Computed values

compound, space group, functional, result
NiF3, R-3, HSE06, electronic contribution to the dielectric constant 4.00; refr. index 2.00; double refraction 0.073; reflectance R (hν < E_g) 0.111; electronic polarizability volume 5.11 Å³ per formula unit
MgCd2Se2S, Cmc21, r2SCAN and r2SCAN+rVV10, electronic contribution to the dielectric constant 5.25; ionic contribution to the dielectric constant 3.06; refr. index 2.29; double refraction 0.018; reflectance R (hν < E_g) 0.154; electronic polarizability volume 22.1 Å³ per formula unit
CuBTe2, I-42d, HSE06+D3, electronic contribution to the dielectric constant 9.64; lowest optical phonon frequency at Γ 68 cm⁻¹; highest zone-centre phonon wavenumber with the longitudinal-optical (LO) correction 583 cm⁻¹
TaV₂MoO₆, R3, r2SCAN+U and HSE06, electronic contribution to the dielectric constant 6.49; ionic contribution to the dielectric constant 8.76; refr. index 2.55; double refraction 0.081; reflectance R (hν < E_g) 0.190; electronic polarizability volume 17.4 Å³ per formula unit